Computed values

Crystal & Space group & Method & Result \\
\hline
Sc2Pd2Ge3 & Cmcm, #63 & r²SCAN & unit cell volume (Z = 4) 491.4 Å³ \\
Mn2B & P-3m1, #164 & r²SCAN & volume of the conventional unit cell (3 atoms) 33.63 Å³ \\
simple cubic As & - & r²SCAN & unit cell volume 19.84 Å³; number of atoms in the cell 1 \\
La2In5Ge & Pbam, #55 & r²SCAN & cell volume 419.8 Å³; number of atoms in the cell 16 \\
Cs3LiAg2TeS2 & Cmcm & HSE06+D3 & cell volume V (36 atoms) 1066 Å³ \\
ScMo2B4 & Immm, #71 & HSE & unit cell volume (Z = 2) 137.9 Å³ \\
HfIrNiSi2 & Cccm, #66 & GGA-PBEsol & volume of the unit cell (20 atoms) 284.7 Å³; volume per atom 14.24 Å³ \\
La2BiSb3 & Aem2, #39 & PET-MAD-S 1.6 (machine-learned potential) & unit cell volume 756.0 Å³; number of formula units Z 4 \\